Simulation summary

[r2SCAN] GdCuO₂ (space group #166): distance to the convex hull = 22 meV per atom, cohesive energy per atom = 5.90 eV per atom, density = 6.56 g cm⁻³
[HSE06 + spin-orbit coupling] Ag₂SiTe₃ (space group #9): intrinsic thermopower at 600 K with a scattering rate proportional to the density of states = -752 μV K⁻¹, intrinsic thermopower at 900 K with a scattering rate proportional to the density of states = -496 μV K⁻¹
[a dielectric-dependent hybrid + spin-orbit coupling] CaTiO₃/LaAl₀.₇₅Lu₀.₂₅O₃ heterojunction on a (001) SrTiO₃ substrate (remark: this method failed a lab check: barrier for electrons): conduction band offset of LaAl₀.₇₅Lu₀.₂₅O₃ with respect to CaTiO₃ = 2.349 eV
[r2SCAN] CuSe₃O₉ (space group #9): calculated E_g = 1.49 eV